DFT results

SrPt4Ag in F-43m was studied in MS-B86bl, where its volume of the conventional unit cell (Z = 4) equals 438.6 Å³. rhombohedral Al2LuO6Sc in No. 146 was studied in DFT-PBE, where its volume of the conventional unit cell (hexagonal axes, 30 atoms) equals 308.4 Å³. Within SevenNet-0+D3(BJ) (machine-learned potential), tetragonal In2N4SiZn in No. 121 is found to have a volume of the conventional unit cell (Z = 2) of 207.7 Å³. Within DFT-PBE, trigonal AuBiCuSn in No. 156 is found to have a volume of the conventional unit cell (4 atoms) of 91.93 Å³ and a volume per atom of 22.98 Å³. Within DFT-PBEsol, cubic Au3NaTe4Zr in No. 215 is found to have a volume of the conventional unit cell (9 atoms) of 272.2 Å³. Within DFT-PBEsol, tetragonal Cu5Sc3 in No. 123 is found to have a volume of the conventional unit cell (8 atoms) of 120.4 Å³ and a volume per atom of 15.05 Å³. Within DFT-r2SCAN, monoclinic Ca2HfN4U in No. 10 is found to have a volume of the conventional unit cell (Z = 1) of 112.0 Å³. Within DFT-HSE06, tetragonal GaScZr in No. 129 is found to have a volume of the conventional unit cell (6 atoms) of 124.0 Å³ and a volume per atom of 20.67 Å³. Within DFT-r2SCAN, Cu3Sn in I4/mmm is found to have a volume of the conventional unit cell (8 atoms) of 112.0 Å³ and a volume per atom of 14.00 Å³. Within DFT-r2SCAN, tetragonal GaPRu2 in No. 123 is found to have a volume of the conventional unit cell (Z = 1) of 51.52 Å³ and a volume per atom of 12.88 Å³. HfHgB in P-3m1 was studied in r²SCAN+rVV10, where its volume of the conventional unit cell equals 92.64 Å³, its number of atoms in the cell equals 6 and its volume per atom equals 15.44 Å³. Within optB88-vdW, hexagonal CSbTa2 in No. 194 is found to have a volume of the conventional unit cell of 129.2 Å³ and a number of atoms in the cell of 8.